Computed values

- orthorhombic Lu2NpSc2Pt5 (Cmcm, #63): r2SCAN unit cell volume 812.0 Å³, number of formula units Z 4, volume per atom 20.30 Å³
- BaCaPtAl (R3m): SevenNet-l3i5 (machine-learned potential) unit cell volume (hexagonal axes) 415.5 Å³, number of atoms in the cell 12, volume per atom 34.62 Å³
- tetragonal Rh4Pt (I4/m, #87): r2SCAN+rVV10 unit cell volume 138.8 Å³, number of formula units Z 2
- LiCo2Si (Fm-3m): PBEsol unit cell volume (Z = 4) 157.6 Å³
- AlB4N4P (R3m): HSE06 unit cell volume (hexagonal axes, Z = 3) 235.4 Å³, volume per atom 7.847 Å³
- B1 VC: PBE unit cell volume (8 atoms) 72.15 Å³
- orthorhombic TiVO4 (Pmn21, #31): PBE unit cell volume 124.5 Å³, number of formula units Z 2
- InTaO4 (Cmmm): revTPSS unit cell volume (12 atoms) 151.2 Å³
- tetragonal HfOS (P4/nmm, #129): SevenNet-0 (machine-learned potential) unit cell volume (6 atoms) 81.37 Å³
- ilmenite NiTiO3 (R-3, #148): PBE unit cell volume (hexagonal axes) 306.7 Å³, number of atoms in the cell 30
- Hf2TiRu3Fe3Si3 (Imm2): SevenNet-0 (machine-learned potential) unit cell volume (24 atoms) 323.9 Å³, volume per atom 13.49 Å³
- TaZrMn4 (F-43m): r2SCAN (remark: doubtful) unit cell volume 339.9 Å³, number of atoms in the cell 24
- trigonal CaMnTeO6 (P-31c, #163): r2SCAN+U unit cell volume 223.4 Å³, number of formula units Z 2
- cubic MnIrCoGe (F-43m, #216): r2SCAN unit cell volume 207.9 Å³, number of formula units Z 4, volume per atom 12.99 Å³
- trigonal Fe2Ni (P-3m1, #164): MACE-MPA-0 (machine-learned potential) unit cell volume 34.93 Å³, number of atoms in the cell 3
- tetragonal MnRh2Sn (I4/mmm, #139): PBEsol unit cell volume 118.7 Å³, number of formula units Z 2, volume per atom 14.84 Å³
- rhombohedral Na2Hg3Ge2 (R-3m, #166): r2SCAN unit cell volume (hexagonal axes) 684.2 Å³, number of formula units Z 3, volume per atom 32.58 Å³
- rhombohedral LaOF: SevenNet-0 (machine-learned potential) unit cell volume (hexagonal axes) 291.2 Å³, number of formula units Z 6
- Ti2MoZn3 (P4/mmm): SevenNet-0 (machine-learned potential) unit cell volume (6 atoms) 90.17 Å³
- orthorhombic ZnNi5 (Cmmm, #65): r2SCAN unit cell volume 130.0 Å³, number of atoms in the cell 12
- cubic Ba2AcBiO6 (Fm-3m, #225): r2SCAN unit cell volume 722.4 Å³, number of atoms in the cell 40
- orthorhombic W2MoSi6 (C222, #21): PET-OMAD-S+D3(BJ) (machine-learned potential) unit cell volume (Z = 2) 231.7 Å³
- orthorhombic Zn2BeO3 (Cmc21, #36): r2SCAN unit cell volume (24 atoms) 236.2 Å³, volume per atom 9.840 Å³
- Ta2Se (P4/nmm): r2SCAN+rVV10 unit cell volume (6 atoms) 113.2 Å³, volume per atom 18.86 Å³